Calculated properties

SCAN run on KLiNb2O6 [R3m, rhombohedral] finished: cell volume V (hexagonal axes) = 457.8 Å³, number of formula units Z = 3, volume per atom = 15.26 Å³
r2SCAN+SOC run on Lu4S3SeTe3 [C2, monoclinic] finished: cell volume V = 587.0 Å³, number of formula units Z = 2, volume per atom = 26.68 Å³
LDA run on K2O [Fm-3m] finished: cell volume V (12 atoms) = 236.3 Å³
GGA-PBEsol run on AsP3Sc4 [Pm-3m, cubic] finished: cell volume V = 148.0 Å³, number of formula units Z = 1